crystal; symmetry; theory; result
TaTi; Cmmm; PET-OMat-S (machine-learned potential); unit cell volume (Z = 10) 353.4 Å³
hcp Hf; P6_3/mmc; PBEsol; "unit cell volume 43.08 Å³; number of atoms in the cell 2"
Pt6CoMn; Pmm2; PBEsol; unit cell volume (Z = 1) 114.8 Å³
GeSi2N4; Cc; PET-OMAD-S (machine-learned potential); "unit cell volume 284.4 Å³; number of atoms in the cell 28"
CsC8; P6/mmm; r²SCAN; "unit cell volume 128.3 Å³; number of formula units Z 1; volume per atom 14.26 Å³"
RbCsGeF4Br2; I-4m2; LDA; unit cell volume (18 atoms) 434.7 Å³
Al4CuIr; P4/mcc; PBEsol; unit cell volume (12 atoms) 184.3 Å³
TiKF2Cl2; P4/mmm; PBEsol; unit cell volume (Z = 1) 123.7 Å³
ordered Cd0.25Hg0.5Zn0.25S; Amm2; PBEsol; unit cell volume (16 atoms) 378.2 Å³
In4N2S2Se; C2/m; PBEsol; unit cell volume (18 atoms) 356.3 Å³
OsSc5Sb3; P6_3/mcm; r²SCAN; "unit cell volume (Z = 2) 392.2 Å³; volume per atom 21.79 Å³"
ordered Mg0.5Cd0.5SnO2; Pm; MACE-MPA-0 (machine-learned potential); "unit cell volume 135.9 Å³; number of atoms in the cell 8; volume per atom 16.99 Å³"